Pa2IBr8 (C2/m) by r2SCAN+rVV10 => nearest-neighbour bond length d(Pa–Br) 2.65 angstrom, nearest-neighbour bond length d(Pa–I) 3.10 angstrom
RuPtP (Pnma) by r2SCAN meta-GGA => DOS at the Fermi level 0.31 per eV per atom
Ti2C (dititanium carbide) (P42/mnm) by r2SCAN meta-GGA => shear modulus 115 GPa, elastic modulus (E) 288 GPa
BaSb2S4 (P21/c) by r2SCAN+rVV10 => enthalpy of formation -1.01 eV per atom
Ba8In8O19 (Cm), Ba vacancy defect (Vac_Ba), site 4b at 0.02 0.36 0.99 by r2SCAN with HSE06 band edges (remark: further charges may be stable) => ε(0/−2) − E_v 1.23 eV, E_c − ε(0/−2) 1.29 eV
YNiIn (P-62m) by PET-MAD-S 1.6 (machine-learned potential) => lowest ω_opt(Γ) (< 0 if imaginary) 89.37 cm⁻¹
a-As19Ge26Sb14Se41 by r2SCAN+rVV10 (remark: a learned potential made the glass) => ρ 4.878 g cm⁻³, elastic modulus (E) 26.732 GPa, ⟨CN⟩ 2.890, mean bond distance 2.504 angstrom, energy of formation from the elements -0.078 eV per atom
zircon-type LuVO4 (I41/amd), O 1s core level by HSE06 hybrid DFT => binding energy with respect to the top of the valence band 526.45 eV
α-ruthenium tetraphosphide, holes by r2SCAN + spin-orbit coupling (remark: The undoped crystal's own electrons and holes change the coefficient by 10 μV/K or more up to 10¹⁹ per cm³ at 900 K, and the second set's often at heavier doping and lower temperature too. Those values hang on the gap, and on giving electrons and holes the same relaxation time. r2SCAN usually makes a gap too narrow. HSE06 gives these bands a gap of 1.49 eV) => S (600 K, doping 1e+18 cm⁻³) 699 μV K⁻¹, S (600 K, doping 1e+19 cm⁻³) 502 μV K⁻¹, S (600 K, doping 1e+20 cm⁻³) 307 μV K⁻¹, S (600 K, doping 1e+21 cm⁻³) 128 μV K⁻¹
a-Ge20Sb46Se34 by r2SCAN+rVV10 (remark: a learned potential made the glass) => ρ 5.473 g cm⁻³, elastic modulus (E) 30.185 GPa, ⟨CN⟩ 2.943, mean bond distance 2.671 angstrom, energy of formation from the elements -0.031 eV per atom
Cd4OS3 (Pmn21), -3% uniaxial strain along [100] by LC-ωPBE => calculated minimum direct band gap 6.629 eV
Pd3Cu5 (Cmmm), +2.4% uniaxial strain along [001] by MEAM (force field) => lowest ω_opt(Γ) (< 0 if imaginary) 81.82 cm⁻¹